Computed values

Q: What does r2SCAN give for ScAl3 in P63/mmc?
A: The resistivity at 300 K (a) is 13 μΩ cm and the resistivity at 300 K (c) is 8.6 μΩ cm.

Q: What does PBEsol with spin–orbit coupling give for Ba2PtIrN2 in Pmmm?
A: The resistivity at 300 K (a) is 3.9 μΩ cm, the resistivity at 300 K (b) is 4.2 μΩ cm and the resistivity at 300 K (c) is 84 μΩ cm.

Q: What does PBEsol with spin–orbit coupling give for Y3Au2 in P4/mbm?
A: The resistivity at 300 K (a) is 350 μΩ cm and the resistivity at 300 K (c) is 140 μΩ cm.

Q: What does r2SCAN give for hexagonal YPdAl?
A: The resistivity at 300 K (a) is 51 μΩ cm and the resistivity at 300 K (c) is 20 μΩ cm.

Task: estimate the r2SCAN result for Ca6RhAg2 in P-62m.
Answer: resistivity at 300 K (a) 26 μΩ cm and resistivity at 300 K (c) 24 μΩ cm

Task: estimate the r2SCAN result for Zr4SiN2 in Cmcm.
Answer: resistivity at 300 K (a) 45 μΩ cm, resistivity at 300 K (b) 130 μΩ cm and resistivity at 300 K (c) 70 μΩ cm